First-principles data

When La4Ir2Se [R-3m] is calculated with r2SCAN+rVV10, the density of states at the Fermi level with spin-orbit coupling is 0.35 per eV per atom.

We ran r2SCAN on CaAgCuCl4 [Pnma] and found that its ρ is 3.48 g cm⁻³, its decomposition energy (negative if stable) is 26 meV atom⁻¹ and its cohesive energy per atom is 3.51 eV atom⁻¹.

When cobalt dioxide (CoO2) [C2/m] (at 600 K) is calculated with r2SCAN+U+rVV10, the cubic anharmonicity of the forces at classical thermal amplitudes as a percentage of the harmonic term is 17, the four-phonon scattering as a percentage of all scattering of heat-carrying phonons is 10 and the coherence contribution to lattice thermal conductivity in percent is 0.00.

We ran r2SCAN on MnRuAl2 [Fm-3m] and found that its imaginary part of the interband dielectric function averaged over 800–2500 nm is 23.3, its average 700–1350 nm optical absorption per particle volume for a small spherical nanoparticle in water is 7.9 μm² per μm³ and its average 400–700 nm optical absorption per particle volume for a small spherical nanoparticle in water is 18.2 μm² per μm³.

We ran r2SCAN on Cu8O8(NO3) [Fmm2] and found that its ω_p is 0.75 eV, its rms band velocity at the Fermi level is 1.34 ×10⁵ m/s, its resistivity–mean free path product (ρλ) is 124 ×10⁻¹⁶ Ω m², its minimum unscreened plasma frequency is 0.66 eV, its largest principal value of ω_p is 0.84 eV and its resistivity scaling figure of merit ρλ for the best axis is 106 ×10⁻¹⁶ Ω m².

We ran r2SCAN on Sc4TiAs5 [I4/m] and found that its ε_2 at 3 eV excluding the intraband (Drude) term is 13 and its ε_2 at 5 eV excluding the intraband (Drude) term is 9.1.

We ran r2SCAN on Zr4GaC2Sb [P-6m2] and found that its average Bader charge of Zr is 1.64 e, its average Bader charge of Ga is -1.11 e, its average Bader charge of C is -2.21 e and its average Bader charge of Sb is -1.04 e.

We ran HSE06 on lithium substituting for magnesium in BaMgO2 [P4/nmm] (remark: further charges may be stable) and found that its ε(+1/0) − E_v is 0.27 eV, its E_c − ε(+1/0) is 3.91 eV, its ε(0/-1) − E_v is 0.78 eV and its E_c − ε(0/-1) is 3.41 eV.

When C10H15Cl2N3Zn [P-1] is calculated with r2SCAN+rVV10, the energy above hull (E_hull) is 172 meV atom⁻¹, the cohesive energy per atom is 4.43 eV atom⁻¹ and the ρ is 1.71 g cm⁻³.

We ran PBEsol on AlGaV2O8 [Cm] and found that its direction-averaged optical dielectric constant is 5.386 and its direction-averaged n(0) is 2.321.

We ran r2SCAN+D3(BJ) on ZrSn3S4Se4 [P3m1] and found that its lowest zone-center optical phonon frequency (negative if imaginary) is 55.58 cm^-1.

When conduction electrons in ordered Sr0.75Ca0.25F2 [I4/mmm] is calculated with r2SCAN+SOC, the Seebeck coefficient at 900 K and a carrier concentration of 1e+18 cm⁻³ is -559 uV/K, the Seebeck coefficient at 900 K and a carrier concentration of 1e+19 cm⁻³ is -362 uV/K and the Seebeck coefficient at 900 K and a carrier concentration of 1e+20 cm⁻³ is -176 uV/K.

When InGa2AlP4 [P-42m] is calculated with HSE06, the theoretical bandgap energy is 2.22 eV.

When cubic Cu3Au(111)/trigonal La2O2Se(0001) is calculated with r2SCAN+rVV10 (remark: this method failed a lab check: work of separation), the W_sep is 0.982 J/m^2.

When TbRhIn [P-62m] is calculated with r2SCAN, the C11 is 147 GPa, the C12 is 94.1 GPa, the C13 is 89.2 GPa, the C33 is 130 GPa and the C44 is 45.2 GPa.

We ran r2SCAN on Ru5Si3 [Pbam] and found that its absorption cross section per unit volume of a small sphere in water from 400 to 700 nm is 11 μm²/μm³ and its absorption cross section per unit volume of a small sphere in water from 700 to 1350 nm is 4.1 μm²/μm³.

We ran r2SCAN on V3AuN [Cmmm] and found that its density of states at the Fermi level with spin-orbit coupling is 0.72 per eV per atom.

When Ba2MgO3 [C2/c] is calculated with diffusion Monte Carlo on cohesion (with LDA's fixed nodes, against r2SCAN), the diffusion Monte Carlo correction to the cohesive energy is -0.06 eV atom⁻¹.

We ran r2SCAN+rVV10 on orthorhombic InS(010)/tetragonal Bi2O2Te(101) and found that its W_sep is 0.304 J/m^2, its minimum interfacial distance is 3.12 angstrom and its interface dipole (ID) is 0.828 eV.

We ran r2SCAN+rVV10 on zinc-blende AlAs [F-43m] and found that its total magnetic moment per atom is 0.00 Bohr magnetons per atom.

We ran r2SCAN on Ba3Au4In4 [Immm] and found that its ω_p is 3.90 eV, its rms band velocity at the Fermi level is 5.26 ×10⁵ m/s, its resistivity–mean free path product (ρλ) is 18.4 ×10⁻¹⁶ Ω m², its minimum unscreened plasma frequency is 3.22 eV, its largest principal value of ω_p is 4.20 eV and its resistivity scaling figure of merit ρλ for the best axis is 14.7 ×10⁻¹⁶ Ω m².

When hexagonal Tb(10-10)/rhombohedral NaTmS2(10-14) is calculated with r2SCAN+rVV10, the minimum interfacial distance is 2.78 angstrom and the interface dipole (ID) is 0.63 eV.

When ordered Sn0.5Ge0.5Se2 [P-42c] is calculated with HSE06, the theoretical bandgap energy is 1.23 eV.

We ran vdW-DF-cx on tetraindium tritelluride (In4Te3) [R-3m] and found that its ρ is 6.69 g cm⁻³, its decomposition energy (negative if stable) is 7 meV atom⁻¹ and its DOS at the Fermi level is 0.55 per eV per atom.